Calculated properties

Compound	Space group	Theory	Result
Ga4P3Bi	I-42m	SOGGA11	unit-cell volume (16 atoms) 363.7 Å³
W5RuNi2	P-4m2	r2SCAN+rVV10	volume of the unit cell (Z = 1) 113.4 Å³
rhombohedral VW₆O₁₂	R3̄	r2SCAN meta-GGA	unit-cell volume (hexagonal axes) 672.6 Å³; number of formula units Z 3
Hf2MoAu	P4/mmm	DFT (PBEsol)	volume of the conventional unit cell 73.09 Å³; number of formula units Z 1; volume per atom 18.27 Å³
trigonal BaSr₂MgSi₂O₈	P3̄m1	vdW-DF3-opt2	unit cell volume (14 atoms) 184.2 Å³
InGaAl3B3N8	Pm	DFT (PBEsol)	cell volume V 147.8 Å³; number of formula units Z 1
monoclinic Ca₂H(BH₄)₃	Pm	r2SCAN meta-GGA	conventional cell volume (18 atoms) 171.9 Å³
monoclinic LuTh₃C₄	Cm	r2SCAN meta-GGA	unit cell volume 311.4 Å³; number of atoms in the cell 16; volume per atom 19.46 Å³
trigonal Sr₂SeH₂	P3̄m1	r2SCAN+D4	unit-cell volume (5 atoms) 112.0 Å³; volume per atom 22.39 Å³
rutile SnO₂	-	PBE+D3(BJ)	unit cell volume 75.64 Å³; number of formula units Z 2
cubic Cs₂AgRhCl₆	Fm3̄m	r2SCAN meta-GGA	unit cell volume (40 atoms) 1054 Å³; volume per atom 26.36 Å³
rhombohedral Sr₂CaNi₄	R3̄m	r2SCAN+rVV10	volume of the conventional unit cell (hexagonal axes) 487.0 Å³; number of formula units Z 3